Simulation summary

LDA run on AlB2-type TiB2 finished: cell volume V (3 atoms) = 24.68 Å³, volume per atom = 8.226 Å³
revTPSS run on Pt4InSb3 (space group P63/mmc) finished: unit cell volume (16 atoms) = 328.5 Å³
r²SCAN run on AgInS2 (space group #166) finished: unit-cell volume (hexagonal axes) = 239.3 Å³, number of atoms in the cell = 12
PBEsol run on Sc4P3S (space group #65) finished: cell volume V = 285.5 Å³, number of atoms in the cell = 16, volume per atom = 17.85 Å³
PBEsol run on AlIn5P2As3Sb (space group #6) finished: volume of the unit cell (Z = 1) = 326.6 Å³
LDA run on MgHgBeS3 (space group #156) finished: cell volume V = 119.8 Å³, number of formula units Z = 1
r²SCAN run on LiSc3As2TeS (space group P21/m) finished: conventional cell volume (Z = 2) = 346.7 Å³
SevenNet-l3i5 (machine-learned potential) run on RbNaO6 (space group #23) finished: cell volume = 541.6 Å³, number of formula units Z = 4